Crystal  Space group  Method  Isochoric specific heat at 298 K [J/(g K)]
alpha-SrBr2  -  r2SCAN+rVV10  0.296
trigonal MgZn4Se5  P3m1  DFT-r2SCAN  0.345
rhombohedral YSb5O12  R-3m  DFT-r2SCAN  0.381
monoclinic Ba2CaCuGa2F14  C2/c  DFT-r2SCAN  0.544
beta-SrCN2  R-3m  DFT-r2SCAN  0.547
monoclinic B2H6  P21/c  r2SCAN+rVV10  2.58
Sc2V2O7  P-1  r2SCAN+U  0.676
ReGaSi  P4/nmm  DFT-r2SCAN  0.234
orthorhombic Sc3O2F5  Pnma  DFT-r2SCAN  0.758
triclinic Cu2InAlSeS3  P1  DFT-r2SCAN  0.406
rhombohedral Sr3CaPtO6  R-3c  DFT-r2SCAN  0.382
orthorhombic Ti3GeO8  C222  DFT-r2SCAN  0.629
BaSrMgAsP  Cmc21  r2SCAN+rVV10  0.332